{"compound": "Ti4CN3", "space_group": "Amm2, orthorhombic", "method": "DFT (PBEsol)", "magnetic moment [μ_B/atom]": 0.08}
{"compound": "Cr2ZrGeSe6", "space_group": "Fdd2, orthorhombic", "method": "DFT (r2SCAN)", "magnetic moment [μ_B/atom]": 0.60}